Task: estimate the HSE result for Cu6TaVTe8 (space group P-4m2) (+2% biaxial strain in the (110) plane).
Answer: calculated smallest direct gap 1.649 eV, hole mass (harmonic mean over directions) 0.436 m_e, energy relative to the unstrained cell 3.096 meV/atom and mean in-plane stress, positive in tension 1.105 GPa

Task: estimate the r²SCAN result for In3 S5 Tl1 (space group C2/m, monoclinic) (300 K).
Answer: lattice thermal conductivity within one 100 nm grain (a) 0.43 W/(m K), lattice thermal conductivity within one 100 nm grain (b) 1.1 W/(m K) and lattice thermal conductivity within one 100 nm grain (c) 0.57 W/(m K)

Q: What does GGA-PBEsol give for Cu4 La1 P3 (space group P4/mmm, tetragonal)?
A: The density of states within about 0.4 eV of the Fermi level is 0.330 states/eV per atom.

Task: estimate the DFT-LDA result for HfMo3C2N2 (space group R-3m) (remark: doubtful: it includes the strain energy of another functional's geometry).
Answer: energy of formation -0.5 eV/atom

Task: estimate the r²SCAN result for Sc2RhPt5 (space group Pbam).
Answer: reflectance (450 nm) 59 %, reflectance (550 nm) 58 %, reflectance (633 nm) 50 % and reflectance (650 nm) 50 %

Task: estimate the r²SCAN result for Ni6Ga3Al (space group P21/m).
Answer: field gradient Vzz (Al) 0.76 ×10²¹ V/m², field gradient's asymmetry (Al) 0.57, quadrupole coupling size (Al) 2.68 MHz and highest NQR line (Al) 0.763 MHz

Q: What does r2SCAN+rVV10 give for TlAuPaTe4 (space group P21/m)?
A: The electrons per atom (filled shells, Tl 6s) is 1.9, the band centre from the Fermi level (filled shells, Tl 6s) is -5.56 eV, the electrons per atom (filled shells, Tl 6p) is 1.1, the electrons per atom (filled shells, Au 5d) is 9.6, the band centre from the Fermi level (filled shells, Au 5d) is -4.82 eV and the electrons per atom (filled shells, Pa 6d) is 2.9.

Q: What does HSE give for CuFeS2 (space group P-4m2) (on the lattice of CuAlS2)?
A: The largest spin moment on one atom is 3.924 μB.
Experimentally, unstrained CuFeS2 (I-42d) has an ordered moment of 3.85 μB (for Fe).